First-principles data

PET-OMAD-S+D3(BJ) (machine-learned potential) predicts that rhombohedral indium monoselenide (R3̄m, #166) has a volume of the conventional unit cell (hexagonal axes, 12 atoms) of 329.7 Å³. r2SCAN+rVV10 predicts that monoclinic sulphur trioxide (P2₁/c, #14) has a conventional cell volume of 203.2 Å³ and a number of atoms in the cell of 16. r2SCAN+rVV10 predicts that triclinic Ag₃CuVO₄ (P1̄, #2) has a cell volume V of 254.0 Å³ and a number of formula units Z of 2. MACE-MPA-0 (machine-learned potential) gives chalcopyrite cadmium tin arsenide a volume of the unit cell of 470.0 Å³ and a number of formula units Z of 4. r2SCAN-L gives FrCdCl3 (P63/mmc) a unit cell volume (Z = 2) of 307.2 Å³. r2SCAN+U predicts that orthorhombic Fe₂OsO₆ (Pbcn, #60) has a volume of the conventional unit cell (36 atoms) of 374.8 Å³ and a volume per atom of 10.41 Å³. r2SCAN+rVV10 predicts that rhombohedral strontium iodide (R3̄m, #166) has a conventional cell volume (hexagonal axes) of 411.3 Å³ and a number of atoms in the cell of 9. DFT-r2SCAN predicts that Mg2Cd2HgTe5 (Cm) has a volume of the unit cell of 693.4 Å³ and a number of formula units Z of 2.